Computed values

We ran AM05 on GaPt7 (Fm-3m) and found that its unit cell volume is 473.0 Å³ and its number of atoms in the cell is 32.